First-principles data

We ran hybrid DFT (HSE06) on ordered W₀.₆₂₅Mo₀.₃₇₅ in P4/mmm and found that its bulk modulus is 318 GPa.
We ran r²SCAN+rVV10 on IrTl₂I₂Br₄ in C2/m and found that its theoretical band gap is 0.18 eV.
We ran DFT (r2SCAN) on the yttrium rhodium platinum germanide Y₂Rh₃PtGe₄ in P4̄m2 and found that its volume is 17.6 Å³/atom.
We ran DFT (r2SCAN) on the strontium samarium rhodium oxide Sr₃SmRhO₆ in R3̄c (600 K) and found that its lattice thermal conductivity is 2.5 W/(m K), its isotopically pure lattice thermal conductivity is 2.5 W/(m K), its lattice thermal conductivity in 100 nm grains is 2.2 W/(m K), its lattice thermal diffusivity is 0.93 mm²/s, its isochoric heat capacity is 2.73 MJ/(m³ K) and its heat capacity weighted anharmonic linewidth percent of frequency is 4.3.
When Ba4Sr5Ca4 in I4/m is calculated with DFT (r2SCAN), the energy above hull is 43 meV/atom, the cohesive energy is 1.93 eV/atom and the density is 2.66 g/cm³.
When the hafnium chromium gold carbide Hf₂CrAuC in P4/mmm (under 4 GPa pressure) is calculated with DFT (PBEsol), the volume is 14.9 Å³/atom.
We ran r²SCAN+rVV10 with HSE06 band edges on F on Te's site in YCuTe2 in P3m1 (site 1b at 1/3 2/3 0.75) and found that its transition level above valence band (+1/0) is 1.10 eV and its transition level below conduction band (+1/0) is 0.03 eV.
We ran r²SCAN+rVV10 on C₁₁H₁₅NO₂ in P2₁ and found that its bulk over shear modulus is 2.45, its longitudinal sound speed is 4.02 km/s, its transverse sound speed is 2.07 km/s, its mean sound speed is 2.32 km/s, its Debye temperature is 342 K and its minimum lattice thermal conductivity is 1.1 W/(m K).
When K3PuO4 in Cmmm is calculated with DFT (r2SCAN), the energy above hull is 0.0 meV/atom, the cohesive energy is 4.49 eV/atom, the density is 5.02 g/cm³ and the formation energy with spin-orbit coupling is -2.382 eV/atom.
When the gold gallium telluride AuGaTe₂ in I4̄2d is calculated with hybrid DFT (HSE06), the theoretical least direct gap is 0.25 eV.
When SnO in I4/m is calculated with r²SCAN+rVV10, the electron density of states mass is 4.0 m_e, the effective density of conduction states at 300 K is 2e+20 per cm³, the distance to the next conduction band is 0.52 eV, the hole mass is 0.89 m_e, the hole density of states mass is 1.5 m_e and the effective density of valence states at 300 K is 4.5e+19 per cm³.
We ran DFT (r2SCAN) on a (010) slab of zinc ultraphosphate in P1̄ (outermost layer O, subsurface O, 2 O, P, PO, P and O, from the bulk band edges) and found that its surface ionization energy is 8.99 eV.